Simulation summary

compound & symmetry & system & theory & solution energy of Zn relative to its pure element [eV] & enthalpy of solution of Zn at saturation [eV] & ΔV$_{rel}$(Zn) [Å3] \\
\hline
CoB & Pnma & dilute Zn solute & DFT (r2SCAN) & 1.38 & 1.38 & 3.7 \\